Computed values

| formula | space group | method | result |
|---|---|---|---|
| anorpiment (As2S3) | - | r2SCAN+rVV10 | elastic stiffness C45 -0.2 GPa; elastic stiffness C46 -0.1 GPa; elastic stiffness C56 1.2 GPa |
| Ba(OH)Cl·2H2O | P4/nmm | r2SCAN+rVV10 | elastic stiffness C11 72.4 GPa; elastic stiffness C12 19.3 GPa; elastic stiffness C13 16.8 GPa; elastic stiffness C33 42.3 GPa; elastic stiffness C44 9.9 GPa; elastic stiffness C66 20.6 GPa |
| Al8Ga3 | C2/m | DFT-r2SCAN | elastic stiffness C44 28.0 GPa; elastic stiffness C55 22.9 GPa; elastic stiffness C66 33.6 GPa; elastic stiffness C15 -2.3 GPa; elastic stiffness C25 0.2 GPa; elastic stiffness C35 -2.8 GPa |
| AuAsSe | Pca21 | r2SCAN+rVV10 and r2SCAN | elastic stiffness C11 34.6 GPa; elastic stiffness C12 23.6 GPa; elastic stiffness C13 32.6 GPa; elastic stiffness C22 163 GPa; elastic stiffness C23 25.9 GPa; elastic stiffness C33 131 GPa |
| Au4CuMg2Ca | R-3m | DFT-r2SCAN | elastic stiffness C11 131 GPa; elastic stiffness C12 65.1 GPa; elastic stiffness C13 51.2 GPa; elastic stiffness C33 62.2 GPa; elastic stiffness C44 20.1 GPa; elastic stiffness C14 -15.7 GPa |
| BeAg2GeS4 | I-4 | DFT-r2SCAN | elastic stiffness C11 98.8 GPa; elastic stiffness C12 62.1 GPa; elastic stiffness C13 60.1 GPa; elastic stiffness C33 81.3 GPa; elastic stiffness C44 23.8 GPa; elastic stiffness C66 37.3 GPa |
| CrGeSe3 | P21/m | r2SCAN+rVV10 | elastic stiffness C11 139 GPa; elastic stiffness C12 31.5 GPa; elastic stiffness C13 13.3 GPa; elastic stiffness C22 125 GPa; elastic stiffness C23 15.0 GPa; elastic stiffness C33 40.3 GPa |
| Y4PtAsTe2 | P2/m | r2SCAN+rVV10 | elastic stiffness C46 17.9 GPa |
| Rh4CoY5 | P4/mmm | DFT-r2SCAN | elastic stiffness C11 164 GPa; elastic stiffness C12 84.3 GPa; elastic stiffness C13 72.7 GPa; elastic stiffness C33 165 GPa; elastic stiffness C44 39.4 GPa; elastic stiffness C66 39.9 GPa |
| InScCa2O5 | Cmc2_1 | DFT-r2SCAN | elastic stiffness C11 206 GPa; elastic stiffness C12 77.3 GPa; elastic stiffness C13 35.4 GPa; elastic stiffness C22 273 GPa; elastic stiffness C23 95.2 GPa; elastic stiffness C33 68.6 GPa |
| Sc3MgIr4 | R-3m | DFT-r2SCAN | elastic stiffness C11 287 GPa; elastic stiffness C12 120 GPa; elastic stiffness C13 114 GPa; elastic stiffness C33 293 GPa; elastic stiffness C44 76.9 GPa; elastic stiffness C14 -8.4 GPa |
| RhTl2NaF6 | Fm-3m | DFT-r2SCAN | elastic stiffness C11 95.1 GPa; elastic stiffness C12 30.9 GPa; elastic stiffness C44 18.2 GPa |
| V2MgO6 | Amm2 | DFT-r2SCAN | elastic stiffness C44 8.9 GPa; elastic stiffness C55 5.8 GPa; elastic stiffness C66 21.4 GPa |
| Au6YCa5 | Immm | DFT-r2SCAN | elastic stiffness C44 25.4 GPa; elastic stiffness C55 22.3 GPa; elastic stiffness C66 25.5 GPa |
| Ga3PtSc3Ge2 | P-62m | DFT-r2SCAN | elastic stiffness C11 141 GPa; elastic stiffness C12 96.5 GPa; elastic stiffness C13 71.5 GPa; elastic stiffness C33 195 GPa; elastic stiffness C44 76.6 GPa |
| AlPSe4 | C2/c | r2SCAN+rVV10 | elastic stiffness C11 23.0 GPa; elastic stiffness C12 5.3 GPa; elastic stiffness C13 4.5 GPa; elastic stiffness C22 88.0 GPa; elastic stiffness C23 1.6 GPa; elastic stiffness C33 19.9 GPa |